DFT results

orthorhombic F5 Na1 Te1 (Pnma) was studied in r²SCAN, where its cell volume V (Z = 4) equals 426.2 Å³. Within r²SCAN, monoclinic B2 Li2 O5 Zn1 (Cm) is found to have a unit cell volume of 187.6 Å³ and a number of formula units Z of 2. Within revPBE, wurtzite CuCl (P63mc) is found to have a volume of the conventional unit cell (Z = 2) of 86.68 Å³. Within r²SCAN, monoclinic Mg1 O6 Si2 Zn1 (C2/c) is found to have a conventional cell volume (40 atoms) of 434.8 Å³. Within mBEEF, rhombohedral Au4 Ca1 Sb2 (R-3m) is found to have a unit cell volume (hexagonal axes, Z = 3) of 475.3 Å³. Within PBEsol, hexagonal C1 N2 Nb2 Ti1 (P-6m2) is found to have a unit cell volume (6 atoms) of 63.02 Å³. monoclinic Cl6 Sr1 Zn2 (C2/m) was studied in r²SCAN, where its cell volume (Z = 2) equals 511.7 Å³. monoclinic Na2 Pu1 Tb1 Te4 (P2/m) was studied in r2SCAN+rVV10, where its cell volume V (8 atoms) equals 254.6 Å³. YAuPd4 (F-43m) was studied in PET-OMat-S (machine-learned potential), where its unit cell volume equals 426.0 Å³, its number of formula units Z equals 4 and its volume per atom equals 17.75 Å³. Within PBEsol, cubic Ag2 Ge1 Hg1 (F-43m) is found to have a unit cell volume of 296.2 Å³ and a number of atoms in the cell of 16. LiEuAs (P-6m2) was studied in r2SCAN+rVV10, where its cell volume V equals 197.5 Å³ and its number of atoms in the cell equals 9. tetragonal As1 Au8 Sb3 (P4mm) was studied in SevenNet-l3i5 (machine-learned potential), where its cell volume V (12 atoms) equals 250.3 Å³. Pb3SnSe4 (R-3m) was studied in PBEsol, where its volume of the conventional unit cell (hexagonal axes, 24 atoms) equals 667.7 Å³. tetragonal Ba1 O6 Sr1 Ti2 (P4/mmm) was studied in MACE-MPA-0 (machine-learned potential), where its volume of the conventional unit cell equals 126.9 Å³ and its number of atoms in the cell equals 10. Within PBE+D3(BJ), trigonal Mo1 S3 Te1 V1 (P3m1) is found to have a volume of the conventional unit cell (Z = 1) of 109.6 Å³. rhombohedral Ni1 Si2 Ti1 V2 (R-3m) was studied in r²SCAN, where its volume of the conventional unit cell (hexagonal axes) equals 279.3 Å³ and its number of atoms in the cell equals 18. Within PBE, orthorhombic Br1 Cl5 Na6 (Cmmm) is found to have a conventional cell volume of 569.3 Å³, a number of formula units Z of 2 and a volume per atom of 23.72 Å³. orthorhombic Ag1 Li1 P2 Y1 (Pmmm) was studied in vdW-DF-cx, where its cell volume (Z = 1) equals 86.19 Å³. Within PBEsol, hexagonal B2 Co3 Zr1 (P6/mmm) is found to have a unit cell volume (6 atoms) of 60.17 Å³. Within SCAN, tetragonal Ba1 Cu1 F1 Se1 (P4/nmm) is found to have a conventional cell volume of 162.2 Å³ and a number of formula units Z of 2. rhombohedral Ag1 C1 La2 (R-3m) was studied in r2SCAN+SOC, where its cell volume (hexagonal axes, Z = 3) equals 298.0 Å³ and its volume per atom equals 24.83 Å³. cubic CoO (Fm-3m) was studied in r2SCAN+U, where its volume of the conventional unit cell equals 77.36 Å³ and its number of atoms in the cell equals 8. Within r²SCAN, monoclinic Al1 O4 Os1 (C2/m) is found to have a unit cell volume of 235.2 Å³, a number of atoms in the cell of 24 and a volume per atom of 9.800 Å³. Within HSE06, MgGeN2 (P21/c) is found to have a unit cell volume of 196.6 Å³ and a number of formula units Z of 4.